Calculated properties

HSE06 with spin–orbit coupling predicts that conduction electrons in GaSbS₃ [Pnma] has a Seebeck coefficient S at T = 300 K and doping concentration 1e+18 cm⁻³ of -434 uV/K, a Seebeck coefficient S at T = 300 K and doping concentration 1e+19 cm⁻³ of -242 uV/K, a Seebeck coefficient S at T = 300 K and doping concentration 1e+20 cm⁻³ of -90 uV/K and a Seebeck coefficient S at T = 300 K and doping concentration 1e+21 cm⁻³ of -30 uV/K.

r2SCAN with spin–orbit coupling gives conduction electrons in Pb₂(HF₂)(PF₆)F₂ [P1̄] a Seebeck coefficient S at T = 300 K and doping concentration 1e+18 cm⁻³ of -731 uV/K, a Seebeck coefficient S at T = 300 K and doping concentration 1e+19 cm⁻³ of -532 uV/K, a Seebeck coefficient S at T = 300 K and doping concentration 1e+20 cm⁻³ of -335 uV/K and a Seebeck coefficient S at T = 300 K and doping concentration 1e+21 cm⁻³ of -141 uV/K.